r2SCAN+U predicts that VAlInF<sub>6</sub> [P312, No. 149] (at a temperature of 300 K) has a phonon frequency at 50% of cumulative κ<sub>lat</sub> (grain size 100 nm) of 115 cm-1 and a phonon frequency at 90% of cumulative κ<sub>lat</sub> (grain size 100 nm) of 301 cm-1.

r2SCAN+rVV10 gives CaAg<sub>2</sub>LiBr<sub>6</sub> [P-1, No. 2] a ΔE<sub>hull</sub> of 40 meV/atom, an E<sub>coh</sub> per atom of 3.09 eV per atom and a calculated density of 4.60 g/cm3.